We ran r2SCAN+rVV10 on CsOsH2Br8 [P-1] and found that its Cv(50 K) is 143 J/(mol K), its Cv(100 K) is 206 J/(mol K), its Cv(200 K) is 248 J/(mol K), its Cv(298 K) is 264 J/(mol K), its Cv(600 K) is 281 J/(mol K) and its Cv(1000 K) is 289 J/(mol K).